{"compound": "Ag2GaBO4", "space_group": "I-4, #82", "method": "DFT (r2SCAN)", "Cv (T = 50 K) [J/(mol K)]": 43.2, "Cv (T = 100 K) [J/(mol K)]": 76.0, "Cv (T = 200 K) [J/(mol K)]": 117.6, "Cv (T = 298 K) [J/(mol K)]": 144.8, "Cv (T = 600 K) [J/(mol K)]": 180.0, "Cv (T = 1000 K) [J/(mol K)]": 192.0}
{"compound": "Sn4AsTe2Se", "space_group": "P2/m, #10", "method": "r2SCAN+rVV10", "distance to the convex hull [meV/atom]": 41, "E_coh [eV/atom]": 3.32, "electronic DOS g(E_F) [per eV per atom]": 0.33, "unrenormalized Sommerfeld coefficient γ_0 [mJ/(mol K²)]": 6.24, "density [g/cm3]": 6.55, "formation energy per atom including spin-orbit coupling [eV/atom]": -0.234}
{"compound": "In7AlAs8", "space_group": "F-43m", "method": "r2SCAN+rVV10", "vibrational contribution to the entropy at 50 K [J/(mol K)]": 91, "vibrational contribution to the entropy at 100 K [J/(mol K)]": 229, "vibrational contribution to the entropy at 200 K [J/(mol K)]": 445, "vibrational contribution to the entropy at 298 K [J/(mol K)]": 590, "vibrational contribution to the entropy at 600 K [J/(mol K)]": 861, "vibrational contribution to the entropy at 1000 K [J/(mol K)]": 1062}
{"compound": "CuAg5", "space_group": "Cm, #8", "method": "DFT (r2SCAN)", "distance to the convex hull [meV/atom]": 66, "E_coh [eV/atom]": 2.97, "electronic DOS g(E_F) [per eV per atom]": 0.26, "unrenormalized Sommerfeld coefficient γ_0 [mJ/(mol K²)]": 3.66, "density [g/cm3]": 10.16}
{"compound": "Fr3Os2O8", "space_group": "R-3m, #166", "method": "DFT (r2SCAN)", "distance to the convex hull [meV/atom]": 0.0, "electronic DOS g(E_F) [per eV per atom]": 0.66, "unrenormalized Sommerfeld coefficient γ_0 [mJ/(mol K²)]": 20.2, "density [g/cm3]": 6.64, "formation energy per atom including spin-orbit coupling [eV/atom]": -1.449}
{"compound": "Zr2NbPd9", "space_group": "P4/mmm, #123", "method": "DFT (r2SCAN)", "distance to the convex hull [meV/atom]": 74, "E_coh [eV/atom]": 5.20, "electronic DOS g(E_F) [per eV per atom]": 0.49, "unrenormalized Sommerfeld coefficient γ_0 [mJ/(mol K²)]": 13.8, "density [g/cm3]": 10.8}
{"compound": "BaSr3Pt5", "space_group": "Pbcm, #57", "method": "PET-MAD, harmonic, on a structure that the potential relaxed and DFT didn't", "upper edge divided by lower edge of the lowest-frequency gap in the phonon spectrum computed with a machine-learning force field (1 without a gap)": 1, "zero-point vibrational energy (ZPVE) from a machine-learning interatomic potential [meV/atom]": 17.5, "S_vib (298 K, MLIP) [J/(mol K)]": 423.9}
{"compound": "Ba2MoO3F4", "space_group": "Cc, #9", "method": "DFT (r2SCAN)", "Cv (T = 50 K) [J/(mol K)]": 55, "Cv (T = 100 K) [J/(mol K)]": 119, "Cv (T = 200 K) [J/(mol K)]": 183, "Cv (T = 298 K) [J/(mol K)]": 209, "Cv (T = 600 K) [J/(mol K)]": 236, "Cv (T = 1000 K) [J/(mol K)]": 244}
{"compound": "BiScO3", "space_group": "R-3, #148", "method": "DFT (r2SCAN)", "vibrational contribution to the entropy at 50 K [J/(mol K)]": 12.5, "vibrational contribution to the entropy at 100 K [J/(mol K)]": 34.5, "vibrational contribution to the entropy at 200 K [J/(mol K)]": 81.0, "vibrational contribution to the entropy at 298 K [J/(mol K)]": 119.0, "vibrational contribution to the entropy at 600 K [J/(mol K)]": 198.0, "vibrational contribution to the entropy at 1000 K [J/(mol K)]": 259.5}
{"compound": "PtNi4Cu4", "space_group": "I4/mmm, #139", "system": "(100) face, thickness t = 3.8 Å", "method": "PBEsol+DMFT", "electronic heat capacity coefficient [mJ/(mol K²)]": 152.28}
{"compound": "KPO3NH3", "space_group": "P21/c", "method": "DFT (r2SCAN)", "vibrational contribution to the entropy at 50 K [J/(mol K)]": 11.7, "vibrational contribution to the entropy at 100 K [J/(mol K)]": 39.6, "vibrational contribution to the entropy at 200 K [J/(mol K)]": 90.9, "vibrational contribution to the entropy at 298 K [J/(mol K)]": 131.4, "vibrational contribution to the entropy at 600 K [J/(mol K)]": 227.7, "vibrational contribution to the entropy at 1000 K [J/(mol K)]": 315.9}
{"compound": "Ta2MoOs", "space_group": "Fm-3m", "system": "+1.5% biaxial strain in the (111) plane", "method": "PBEsol+DMFT", "electronic heat capacity coefficient [mJ/(mol K²)]": 3.076}